Simulation summary

## Ge2 Pd2 Sm1 [I4/mmm, no. 139]
r2SCAN results
density of states at the Fermi level: 0.47 per eV per atom